DFT results

[DFT (r2SCAN)] amorphous Hf0.7Ti0.3O2 on Si3Ge (remark: a learned potential made the glass; this method failed its lab check): density of the dielectric = 7.440 g/cc, optical permittivity of the dielectric = 4.368
[hybrid DFT (HSE06)] O₁₁U₂Y₄ in C2, no. 5: calculated energy band gap = 3.05 eV